Simulation summary

PBEsol+DMFT gives a (10-10)-cut slab of Sc2Co3Al (about 9 Å thick, orientation given in the ordered crystal's axes, with nickel in place of the outermost cobalt) an electronic heat capacity coefficient of 18.444 mJ/(mol K²).
r2SCAN predicts that Rh2FeGe [I4/mmm, no. 139] has a hull distance of 9 meV atom⁻¹, an E_coh of 5.26 eV atom⁻¹, an electronic DOS g(E_F) of 0.26 per eV per atom, a bare electronic specific heat coefficient γ of 2.44 mJ/(mol K²) and a density of 10.3 g cm⁻³.
PBEsol+DMFT predicts that Co2PtNi3 [R-3m, no. 166] has an electronic heat capacity coefficient of 128.04 mJ/(mol K²).
PBEsol+DMFT gives FeCuN [P4/nmm, no. 129] an electronic heat capacity coefficient of 19.749 mJ/(mol K²).
PBEsol+DMFT predicts that CaRuFeP2 [I-4m2, no. 119] (in the unit cell of SrRuFeP2) has an electronic heat capacity coefficient of 7.550 mJ/(mol K²).
Experimentally, Ta2Si (I4/mcm) has a standard entropy of 105.44 J/(mol K) (298 K). PET-OMAD-S (machine-learned potential) gives Ta2Si [I4/mcm] a min. optical phonon freq. at Γ (imag. as negative) of 98.05 1/cm, an orientation-averaged linear thermal expansion coefficient α_L(300 K) of 7.892 ppm/°C, a mode-averaged Grüneisen parameter at T = 300 K of 1.906, a C_P(T = 300 K) of 68.85 J/(mol K) and an entropy at 298.15 K of 94.47 J/(mol K).
r2SCAN gives LaYZr2 [P4mm, no. 99] a hull distance of 147 meV atom⁻¹, an E_coh of 4.71 eV atom⁻¹, an electronic DOS g(E_F) of 1.04 per eV per atom, a bare electronic specific heat coefficient γ of 9.84 mJ/(mol K²) and a density of 5.78 g cm⁻³.
PBEsol+DMFT predicts that Sc4PtNi2Al [R-3m] has an electronic heat capacity coefficient of 15.536 mJ/(mol K²).
PBEsol+DMFT predicts that Hf3Ni [I4/mmm, no. 139] has an electronic heat capacity coefficient of 12.612 mJ/(mol K²).
r2SCAN+rVV10 predicts that NiFeSe4 [C2/m] has a hull distance of 55 meV atom⁻¹, an E_coh of 3.73 eV atom⁻¹, an electronic DOS g(E_F) of 0.47 per eV per atom, a bare electronic specific heat coefficient γ of 6.66 mJ/(mol K²) and a density of 6.40 g cm⁻³.
r2SCAN gives Pd2Cu3Ga8 [Cmmm, no. 65] a hull distance of 45 meV atom⁻¹, an E_coh of 3.50 eV atom⁻¹, an electronic DOS g(E_F) of 0.30 per eV per atom, a bare electronic specific heat coefficient γ of 9.4 mJ/(mol K²) and a density of 7.80 g cm⁻³.
r2SCAN+U gives CoFeF4 [P21/c, no. 14] a heat capacity at constant volume (50 K) of 21.6 J/(mol K), a heat capacity at constant volume (100 K) of 61.8 J/(mol K), a heat capacity at constant volume (200 K) of 109.8 J/(mol K), a heat capacity at constant volume (298 K) of 128.4 J/(mol K), a heat capacity at constant volume (600 K) of 144.0 J/(mol K) and a heat capacity at constant volume (1000 K) of 147.6 J/(mol K).
r2SCAN gives Sr2Cu4Ga3Ge [P-4m2] a hull distance of 77 meV atom⁻¹, an E_coh of 3.47 eV atom⁻¹, an electronic DOS g(E_F) of 0.41 per eV per atom, a bare electronic specific heat coefficient γ of 9.6 mJ/(mol K²) and a density of 6.31 g cm⁻³.
r2SCAN predicts that Mg2PdAg5 [Pbam, no. 55] has a hull distance of 27 meV atom⁻¹, an E_coh of 2.95 eV atom⁻¹, an electronic DOS g(E_F) of 0.31 per eV per atom, a bare electronic specific heat coefficient γ of 5.84 mJ/(mol K²) and a density of 8.49 g cm⁻³.
PBEsol+DMFT predicts that Pd3Ga [Pm-3m, no. 221] has an electronic heat capacity coefficient of 7.056 mJ/(mol K²).
r2SCAN+DMFT at 600 K with a fixed double counting predicts that Ti3Co2NiCuIn [Pmm2, no. 25] (double counting: fixed, bands: r2scan, kelvin: 600) has a smaller of the magnetic-ion shares of the valence and conduction band edge states in DMFT, taken as 0 when no gap exists or a wide band sets it of 0.00 % and an electronic heat capacity coefficient by DMFT of 28.0 mJ/(mol K²).
PET-OMAD-S (machine-learned potential) gives W3Mo [Pm-3n] a min. optical phonon freq. at Γ (imag. as negative) of 108.9 1/cm, an orientation-averaged linear thermal expansion coefficient α_L(300 K) of 4.824 ppm/°C, a mode-averaged Grüneisen parameter at T = 300 K of 1.721, a C_P(T = 300 K) of 95.08 J/(mol K) and an entropy at 298.15 K of 132.52 J/(mol K).
In experiments on In2O3 (Ia-3), the heat capacity is 22.4 cal/(mol K) (single crystal, 273 to 373 K, mean over the temperature range). r2SCAN gives In2O3 [Pbca] a heat capacity at constant volume (50 K) of 15.5 J/(mol K), a heat capacity at constant volume (100 K) of 42.0 J/(mol K), a heat capacity at constant volume (200 K) of 80.5 J/(mol K), a heat capacity at constant volume (298 K) of 99.5 J/(mol K), a heat capacity at constant volume (600 K) of 117.5 J/(mol K) and a heat capacity at constant volume (1000 K) of 122.0 J/(mol K).
r2SCAN gives Pt3AlSi5 [C2/c, no. 15] a hull distance of 0.0 meV atom⁻¹, an E_coh of 5.47 eV atom⁻¹, an electronic DOS g(E_F) of 0.15 per eV per atom, a bare electronic specific heat coefficient γ of 3.24 mJ/(mol K²), a density of 8.70 g cm⁻³ and a formation energy with SOC of -0.584 eV atom⁻¹.
In experiments on MnSO4 (Cmcm), the standard entropy is 112.13 J/(mol K) (298 K). r2SCAN+U gives manganese sulphate (MnSO4) [Pmn21, no. 31] a 50 K vibrational entropy of 7.8 J/(mol K), a 100 K vibrational entropy of 30.6 J/(mol K), a 200 K vibrational entropy of 73.8 J/(mol K), a 298 K vibrational entropy of 109.2 J/(mol K), a 600 K vibrational entropy of 189.6 J/(mol K) and a 1000 K vibrational entropy of 259.2 J/(mol K).
r2SCAN gives Zr2MoIn [P4/mmm, no. 123] a hull distance of 9 meV atom⁻¹, an E_coh of 5.13 eV atom⁻¹, an electronic DOS g(E_F) of 0.55 per eV per atom, a bare electronic specific heat coefficient γ of 5.24 mJ/(mol K²) and a density of 7.98 g cm⁻³.
r2SCAN gives Pd5TeSe8 [Cm] a hull distance of 103 meV atom⁻¹, an E_coh of 3.30 eV atom⁻¹, an electronic DOS g(E_F) of 0.47 per eV per atom, a bare electronic specific heat coefficient γ of 15.5 mJ/(mol K²), a density of 6.97 g cm⁻³ and a formation energy with SOC of -0.232 eV atom⁻¹.
PBEsol+DMFT predicts that NbZrInC [P-3m1, no. 164] has an electronic heat capacity coefficient of 2.620 mJ/(mol K²).
r2SCAN+rVV10 gives Sr2LaSb2 [P-3m1, no. 164] a hull distance of 161 meV atom⁻¹, an E_coh of 3.87 eV atom⁻¹, an electronic DOS g(E_F) of 0.44 per eV per atom, a bare electronic specific heat coefficient γ of 5.25 mJ/(mol K²), a density of 4.96 g cm⁻³ and a formation energy with SOC of -1.126 eV atom⁻¹.
a learned potential, quasi-harmonic to first order, at constant pressure, without any electrons' part, on a structure that the potential relaxed and DFT didn't predicts that LiZnScN2 [P3m1, no. 156] has a MLIP-predicted specific heat at constant pressure at 300 K of 94.0 J/(mol K).
r2SCAN predicts that Sc4RhAu3 [Pmmm] has a hull distance of 29 meV atom⁻¹, an E_coh of 4.86 eV atom⁻¹, an electronic DOS g(E_F) of 0.65 per eV per atom, a bare electronic specific heat coefficient γ of 12.16 mJ/(mol K²), a density of 9.70 g cm⁻³ and a formation energy with SOC of -0.910 eV atom⁻¹.
r2SCAN predicts that Sr3MgIr8 [R3m, no. 160] has a hull distance of 89 meV atom⁻¹, an E_coh of 5.62 eV atom⁻¹, an electronic DOS g(E_F) of 0.74 per eV per atom, a bare electronic specific heat coefficient γ of 21.0 mJ/(mol K²), a density of 13.74 g cm⁻³ and a formation energy with SOC of -0.286 eV atom⁻¹.
PET-MAD, harmonic, on a structure that the potential relaxed and DFT didn't gives BaCaSn2Sb4 [P21/m] an edge ratio ν_high/ν_low of the lowest-lying vibrational band gap predicted by an ML potential (1 for a gapless spectrum) of 1, a MLIP zero-point energy E_ZPE of 18.8 meV atom⁻¹ and a MLIP vibrational entropy S_vib at 298 K of 370.4 J/(mol K).
PBEsol+DMFT predicts that YRu2SiP [I4mm] has an electronic heat capacity coefficient of 4.030 mJ/(mol K²).
r2SCAN predicts that La2FePtN [P4/mmm, no. 123] has a hull distance of 127 meV atom⁻¹, an E_coh of 5.59 eV atom⁻¹, an electronic DOS g(E_F) of 0.54 per eV per atom, a bare electronic specific heat coefficient γ of 6.35 mJ/(mol K²), a density of 8.92 g cm⁻³ and a formation energy with SOC of -0.980 eV atom⁻¹.
r2SCAN predicts that Pd3SnTe [Pmc21, no. 26] has a hull distance of 91 meV atom⁻¹, an E_coh of 3.94 eV atom⁻¹, an electronic DOS g(E_F) of 0.45 per eV per atom, a bare electronic specific heat coefficient γ of 5.30 mJ/(mol K²), a density of 9.30 g cm⁻³ and a formation energy with SOC of -0.366 eV atom⁻¹.
r2SCAN predicts that Mg4Zn3In [P4/mmm, no. 123] has a hull distance of 84 meV atom⁻¹, an E_coh of 1.77 eV atom⁻¹, an electronic DOS g(E_F) of 0.35 per eV per atom, a bare electronic specific heat coefficient γ of 6.56 mJ/(mol K²) and a density of 4.51 g cm⁻³.